First-principles data

AlRb6Sb3 (space group P2_1/m), temperature: 300, carriers: electrons, doping: 19 by AMSET in r2SCAN => mobility of electrons at 300 K by AMSET 60 cm²/(V s), Seebeck coefficient with 10¹⁹ electrons per cm³ at 300 K by AMSET -145 μV/K, peak power factor with electrons at 300 K by AMSET 4.8 μW/(cm K²)